Simulation summary

According to PBEsol, t-HfO2 has a mean high-frequency relative permittivity of 5.133 and a long-wavelength refractive index n∞ averaged over polarisation directions of 2.266. In experiments on HfO2 (phase not stated), the electronic permittivity is 4 (from refractive index squared) and the refractive index is 1.95 (infrared). At the PBE level, O2Ti (P42/nmc) shows a mean high-frequency relative permittivity of 7.859, a long-wavelength refractive index n∞ averaged over polarisation directions of 2.803 and a refractive index difference ne − no of -0.481. As measured, O2Ti (anatase, I41/amd) has a refractive index of 2.55 (visible). As measured, O2Ti (rutile, P42/mnm) has an electronic permittivity of 7.37 (weighted mean over directions) and a size of the birefringence of 0.287 (at 589 nm).